First-principles data

| Compound | Space group | System | Functional | Result | observed |
|---|---|---|---|---|---|
| In2CaP2 | R-3m | - | r2SCAN+rVV10 | constant-volume heat capacity at 50 K 35.0 J/(mol K); constant-volume heat capacity at 100 K 73.5 J/(mol K); constant-volume heat capacity at 200 K 106.0 J/(mol K); constant-volume heat capacity at 298 K 115.5 J/(mol K); constant-volume heat capacity at 600 K 122.5 J/(mol K); constant-volume heat capacity at 1000 K 124.0 J/(mol K) | - |
| Rh6FeMo | P4/mmm | - | r2SCAN | hull distance 10 meV/atom; atomization energy per atom 5.56 eV per atom; density of states at the Fermi level 0.65 per eV per atom; Sommerfeld parameter γ from the bare DOS at EF 12.24 mJ/(mol K²); volumetric mass density 11.59 g/cm^3 | - |
| Co4NiGe2 | R-3m | under biaxial strain of -1.5% in the (0001) plane | PBEsol+DMFT | Sommerfeld parameter γ 33.936 mJ/(mol K²) | - |
| (1 0 0) AlNiScN surface | P4/nmm | 6.6 Å thick film | PBEsol+DMFT | Sommerfeld parameter γ 6.736 mJ/(mol K²) | - |
| CoHf2SrP4 | C2/m | - | PET-OMat, harmonic, at constant volume, on a structure that the potential relaxed and DFT didn't | MLIP harmonic CV(298 K) 180.8 J/(mol K) | - |
| FeCaBa2O6 | Fm-3m | - | r2SCAN+U | hull distance 76 meV/atom; density of states at the Fermi level 0.44 per eV per atom; Sommerfeld parameter γ from the bare DOS at EF 10.4 mJ/(mol K²); volumetric mass density 5.55 g/cm^3 | - |
| Sn3Ca4Sr3N2 | Cmmm | - | r2SCAN | hull distance 20 meV/atom; atomization energy per atom 3.63 eV per atom; density of states at the Fermi level 0.14 per eV per atom; Sommerfeld parameter γ from the bare DOS at EF 4.0 mJ/(mol K²); volumetric mass density 4.25 g/cm^3; ΔHf (incl. SOC) -0.873 eV per atom | - |
| C15 Co2Zr | Fd-3m | - | r2SCAN | constant-volume heat capacity at 50 K 16.5 J/(mol K); constant-volume heat capacity at 100 K 43.8 J/(mol K); constant-volume heat capacity at 200 K 64.2 J/(mol K); constant-volume heat capacity at 298 K 69.6 J/(mol K); constant-volume heat capacity at 600 K 73.5 J/(mol K); constant-volume heat capacity at 1000 K 74.4 J/(mol K) | - |
| GeO2 | Pna2_1 | - | r2SCAN | lowest Γ-point phonon frequency excluding acoustic modes (imaginary reported as negative) 83.50 cm-1; mean linear expansion coefficient α at 300 K 7.136 10⁻⁶/K; Grüneisen coefficient at a temperature of 300 K 0.233; heat capacity at constant pressure (300 K) 52.50 J/(mol K); entropy at 298.15 K 58.83 J/(mol K) | GeO2 (amorphous): linear thermal expansion coefficient 7 10⁻⁶/K, Grüneisen parameter 0.2 (293 K); GeO2 (hexagonal, P3121): heat capacity 12.45 cal/(mol K) (298.15 K); GeO2 (tetragonal, P42/mnm): standard entropy 9.5 cal/(mol K) (298 K) |
| Ni3PtZn4 | P4/mmm | - | r2SCAN, harmonic | vibrational contribution to the entropy at 298 K using the r²SCAN functional 260.8 J/(mol K) | - |
| Zn2Ni4Mn2C | I4/mmm | - | r2SCAN | hull distance 83 meV/atom; atomization energy per atom 4.12 eV per atom; density of states at the Fermi level 0.20 per eV per atom; Sommerfeld parameter γ from the bare DOS at EF 4.14 mJ/(mol K²); volumetric mass density 7.94 g/cm^3 | - |
| Sn4Fe | I4/mmm | - | r2SCAN | hull distance 153 meV/atom; atomization energy per atom 3.39 eV per atom; density of states at the Fermi level 0.37 per eV per atom; Sommerfeld parameter γ from the bare DOS at EF 4.30 mJ/(mol K²); volumetric mass density 7.34 g/cm^3; ΔHf (incl. SOC) 0.155 eV per atom | - |
| MnSrKBr6 | P-31c | - | r2SCAN+U+rVV10 | hull distance 116 meV/atom; density of states at the Fermi level 1.13 per eV per atom; Sommerfeld parameter γ from the bare DOS at EF 24.03 mJ/(mol K²); volumetric mass density 3.58 g/cm^3 | - |
| InCrB2O6 | R-3 | - | r2SCAN+U | 50 K vibrational entropy 4 J/(mol K); 100 K vibrational entropy 23 J/(mol K); 200 K vibrational entropy 78 J/(mol K); 298 K vibrational entropy 131 J/(mol K); 600 K vibrational entropy 259 J/(mol K); 1000 K vibrational entropy 372 J/(mol K) | - |
| Ni2AgCl6 | P-31m | - | r2SCAN+U | hull distance 57 meV/atom; density of states at the Fermi level 0.39 per eV per atom; Sommerfeld parameter γ from the bare DOS at EF 8.37 mJ/(mol K²); volumetric mass density 3.93 g/cm^3 | - |
| Hf4CuC2 | Cmcm | - | r2SCAN | hull distance 28 meV/atom; atomization energy per atom 7.06 eV per atom; density of states at the Fermi level 0.40 per eV per atom; Sommerfeld parameter γ from the bare DOS at EF 6.65 mJ/(mol K²); volumetric mass density 12.39 g/cm^3; ΔHf (incl. SOC) -0.695 eV per atom | - |
| ZnCa | Cmcm | - | r2SCAN | specific heat c at T = 300 K 0.480 kJ/(kg K); electronic specific heat Cel 1.0 J/(mol K) | - |
| InCuMgY | F-43m | - | r2SCAN | hull distance 113 meV/atom; atomization energy per atom 3.34 eV per atom; density of states at the Fermi level 0.32 per eV per atom; Sommerfeld parameter γ from the bare DOS at EF 3.04 mJ/(mol K²); volumetric mass density 5.75 g/cm^3 | - |
| NiMgP | P4/nmm | - | PET-OMAD-S (machine-learned potential) | entropy at 298.15 K 80.91 J/(mol K) | - |
| FeNi4Cu2 | C2/m | - | r2SCAN | hull distance 82 meV/atom; atomization energy per atom 4.43 eV per atom; density of states at the Fermi level 0.86 per eV per atom; Sommerfeld parameter γ from the bare DOS at EF 14.21 mJ/(mol K²); volumetric mass density 9.05 g/cm^3 | - |
| PtMo2W | P4_2/mmc | - | PBEsol+DMFT | Sommerfeld parameter γ 9.944 mJ/(mol K²) | - |
| HoRe2 | P63/mmc | - | r2SCAN | constant-volume heat capacity at 50 K 29.1 J/(mol K); constant-volume heat capacity at 100 K 56.4 J/(mol K); constant-volume heat capacity at 200 K 69.6 J/(mol K); constant-volume heat capacity at 298 K 72.3 J/(mol K); constant-volume heat capacity at 600 K 74.1 J/(mol K); constant-volume heat capacity at 1000 K 74.7 J/(mol K) | - |
| Ru2HfSc | Immm | - | PBEsol+DMFT | Sommerfeld parameter γ 4.416 mJ/(mol K²) | - |
| Ni3Ga7 | Im-3m | - | r2SCAN | 50 K vibrational entropy 37 J/(mol K); 100 K vibrational entropy 121 J/(mol K); 200 K vibrational entropy 257 J/(mol K); 298 K vibrational entropy 349 J/(mol K); 600 K vibrational entropy 518 J/(mol K); 1000 K vibrational entropy 644 J/(mol K) | - |
| Al2Ni9Si | P4/mmm | - | r2SCAN | hull distance 2 meV/atom; atomization energy per atom 4.90 eV per atom; density of states at the Fermi level 0.62 per eV per atom; Sommerfeld parameter γ from the bare DOS at EF 17.5 mJ/(mol K²); volumetric mass density 7.84 g/cm^3 | - |
| Cu3YS3 | P-31m | - | r2SCAN | constant-volume heat capacity at 50 K 54.6 J/(mol K); constant-volume heat capacity at 100 K 107.1 J/(mol K); constant-volume heat capacity at 200 K 149.8 J/(mol K); constant-volume heat capacity at 298 K 162.4 J/(mol K); constant-volume heat capacity at 600 K 171.5 J/(mol K); constant-volume heat capacity at 1000 K 173.6 J/(mol K) | - |
| ordered Nb3Sn0.25Ge0.75 | Fm-3 | - | r2SCAN, harmonic | edge wavenumber ratio ν_high/ν_low for the first gap in the r2SCAN lattice vibration spectrum (1 in the absence of a gap) 1; zero-point energy (r2SCAN) 27.5 meV/atom; vibrational contribution to the entropy at 298 K using the r²SCAN functional 140.8 J/(mol K) | - |
| PtScSi | Pnma | - | r2SCAN | equilibrium volume at 300 K 16.73 Å^3/atom; crystal density (300 K) 8.87 g/cm^3; B_static 157 GPa; inverse compressibility at 0 K 155 GPa; inverse compressibility at 300 K 152 GPa; constant-pressure heat capacity at 300 K 70.2 J/(mol K) | - |
| VFeIrNi | Pmmm | -1% biaxial strain in the (001) plane | PBEsol+DMFT | Sommerfeld parameter γ 14.216 mJ/(mol K²) | - |
| Mn5C3 | I4/mcm | - | PBEsol+DMFT | Sommerfeld parameter γ 32.176 mJ/(mol K²) | - |
| Ti5Te6Se2 | C2/m | same cell size and shape as Hf5Te6Se2 | PBEsol+DMFT | Sommerfeld parameter γ 42.15 mJ/(mol K²) | - |
| FrAs4O6Cl | P6/mmm | - | r2SCAN+rVV10 | 50 K vibrational entropy 55 J/(mol K); 100 K vibrational entropy 130 J/(mol K); 200 K vibrational entropy 246 J/(mol K); 298 K vibrational entropy 334 J/(mol K); 600 K vibrational entropy 516 J/(mol K); 1000 K vibrational entropy 662 J/(mol K) | - |